{"formula": "SbTaO4", "sg": "Pnc2", "xc": "DFT-PBEsol", "volume of the unit cell (12 atoms) [Å³]": 159.2, "volume per atom [Å³]": 13.27}
{"formula": "Sc5Sn3", "sg": "P63/mcm", "xc": "r2SCANh", "cell volume V [Å³]": 373.0, "number of atoms in the cell": 16}
{"formula": "TlTaO3", "sg": "C2/m", "xc": "hybrid DFT (HSE06)", "conventional cell volume [Å³]": 686.8, "number of formula units Z": 8}
{"formula": "3C-elemental silver", "xc": "PW91", "cell volume V (4 atoms) [Å³]": 71.24}
{"formula": "Mg2Fe3Ga", "sg": "R-3m", "xc": "MS-PBEl", "unit-cell volume (hexagonal axes, 18 atoms) [Å³]": 266.4}
{"formula": "ordered Hf0.75Ti0.25Se2", "sg": "P-3m1", "xc": "rev-vdW-DF2", "cell volume [Å³]": 287.8, "number of atoms in the cell": 12}
{"formula": "CuPtAl2", "sg": "Cmmm", "xc": "r2SCAN+SOC", "unit cell volume (Z = 2) [Å³]": 109.7}
{"formula": "K2NaAlP2", "sg": "Ibam", "xc": "hybrid DFT (HSE06)", "cell volume V (24 atoms) [Å³]": 606.5}
{"formula": "AlBP2", "sg": "P-4m2", "xc": "DFT-PBEsol", "volume of the conventional unit cell (4 atoms) [Å³]": 62.72}
{"formula": "MnCo", "sg": "Pmma", "xc": "DFT (r2SCAN)", "cell volume [Å³]": 40.25, "number of atoms in the cell": 4}
{"formula": "TaFe2Pt", "sg": "I-4m2", "xc": "EAM (force field)", "unit-cell volume [Å³]": 106.6, "number of formula units Z": 2}
{"formula": "Hf2CH", "sg": "R-3m", "xc": "DFT-PBEsol", "cell volume V (hexagonal axes) [Å³]": 144.1, "number of atoms in the cell": 12, "volume per atom [Å³]": 12.01}
{"formula": "PbZr(PO4)2", "sg": "I-4m2", "xc": "DFT (r2SCAN)", "cell volume V [Å³]": 294.2, "number of atoms in the cell": 24}
{"formula": "Rb5AgO2(CO3)", "sg": "Pmm2", "xc": "r2SCAN+rVV10", "cell volume V (12 atoms) [Å³]": 286.6}
{"formula": "Cs2LaAgI6", "sg": "P-3m1", "xc": "DFT (r2SCAN)", "volume of the conventional unit cell (Z = 1) [Å³]": 460.4, "volume per atom [Å³]": 46.04}
{"formula": "InAlO3", "sg": "Pm-3m", "xc": "DFT-PBEsol", "cell volume V [Å³]": 49.73, "number of formula units Z": 1, "volume per atom [Å³]": 9.946}